First-principles data

* VBrCl in P3m1: PBEsol+SOC (remark: not the ground state) magnetization M 1.0 μ_B/atom